First-principles data

CdO4Sr3 [Pm-3m]
functional: PET-OMAD-S (machine-learned potential)
unit-cell volume (8 atoms): 126.6 Å³

ordered In0.5Al0.5Te [I4/mcm]
functional: SevenNet-l3i5 (machine-learned potential)
unit-cell volume (16 atoms): 520.1 Å³
volume per atom: 32.50 Å³

AsPPbZn [P3m1]
functional: PBE+D3
unit-cell volume: 101.5 Å³
number of atoms in the cell: 4

CuS6Ta2W [Cc]
functional: PBE
unit-cell volume: 746.0 Å³
number of atoms in the cell: 40

Cu2ZnGeTe4 [Aem2]
functional: r2SCAN
unit-cell volume: 871.0 Å³
number of formula units Z: 4
volume per atom: 27.22 Å³

Cu2Hf3Zn [P4/mmm]
functional: PET-OMat-S (machine-learned potential)
unit-cell volume: 103.7 Å³
number of formula units Z: 1
volume per atom: 17.29 Å³

Ag2Co3Fe3Ga2 [P4mm]
functional: MACE-MPA-0 (machine-learned potential)
unit-cell volume: 136.1 Å³
number of formula units Z: 1

Ca2MgN2 [C2/m]
functional: MACE-MPA-0 (machine-learned potential)
unit-cell volume (Z = 4): 348.0 Å³
volume per atom: 17.40 Å³

Ge2HfNi2 [I4/mmm]
functional: optB88-vdW
unit-cell volume: 150.1 Å³
number of formula units Z: 2

C4H6MnN6O3 [P21/c]
functional: r2SCAN+rVV10
unit-cell volume: 864.8 Å³
number of formula units Z: 4

PbCuAsS3 [Pmn21]
functional: r2SCAN
unit-cell volume (24 atoms): 555.6 Å³
volume per atom: 23.15 Å³

GaIr2O6 [P42/mnm]
functional: r2SCAN
unit-cell volume (18 atoms): 187.0 Å³

hcp zinc [P63/mmc]
functional: PBE
unit-cell volume (2 atoms): 30.42 Å³
volume per atom: 15.21 Å³

C9H11O2N3S [Cc]
functional: r2SCAN+D4
unit-cell volume: 969.3 Å³
number of atoms in the cell: 104
volume per atom: 9.320 Å³

KCdSbCl6 [P312]
functional: r2SCAN+rVV10
unit-cell volume: 267.7 Å³
number of atoms in the cell: 9

LiScHfCoCu2Al3 [Pm]
functional: BEEF-vdW
unit-cell volume: 139.9 Å³
number of atoms in the cell: 9

CaIrNiP2 [I-4m2]
functional: r2SCAN
unit-cell volume: 150.4 Å³
number of atoms in the cell: 10

zinc-blende AlP [F-43m]
functional: r2SCAN-L
unit-cell volume (8 atoms): 162.4 Å³

FeIn2GaSe4 [P1]
functional: r2SCAN+rVV10
unit-cell volume: 207.6 Å³
number of atoms in the cell: 8

barium indate (Ba2In2O5) [Pnma]
functional: r2SCAN+U
unit-cell volume (36 atoms): 613.4 Å³

BiINiO6 [P-31c]
functional: r2SCAN
unit-cell volume: 231.7 Å³
number of formula units Z: 2

AlIn2Zr3 [P4/mmm]
functional: PBEsol
unit-cell volume: 122.6 Å³
number of atoms in the cell: 6
volume per atom: 20.44 Å³

ordered Ba0.25Sr0.75AgBi [P2/m]
functional: r2SCAN+rVV10
unit-cell volume (12 atoms): 364.4 Å³

titanium orthosilicate (TiSiO4) [F-43m]
functional: LAK
unit-cell volume (24 atoms): 496.7 Å³
volume per atom: 20.70 Å³